DFT results

When Fe2WHf (P4/mmm) is calculated with WC, the cell volume (Z = 1) is 56.76 Å³.
When RhCaO6Cl (P312) is calculated with LAK, the cell volume is 105.9 Å³, the number of formula units Z is 1 and the volume per atom is 11.76 Å³.
When TaRu3Al2 (P4/mmm) is calculated with r2SCAN+SOC, the cell volume is 85.00 Å³, the number of atoms in the cell is 6 and the volume per atom is 14.17 Å³.
We ran PET-MAD-S 1.6 (machine-learned potential) on wurtzite InSb and found that its cell volume (4 atoms) is 139.8 Å³.
We ran DFT (r2SCAN) on Ru2TiCN2 (Cm) and found that its cell volume (12 atoms) is 123.8 Å³ and its volume per atom is 10.32 Å³.
When Na4Br3I (Pm-3m) is calculated with PBE0, the cell volume is 230.6 Å³ and the number of formula units Z is 1.
When Sn5In3 (Pmmm) is calculated with DFT-PBEsol, the cell volume (Z = 1) is 209.3 Å³.
We ran DFT-PBEsol on Sc2CS (R-3m) and found that its cell volume (hexagonal axes) is 177.6 Å³ and its number of atoms in the cell is 12.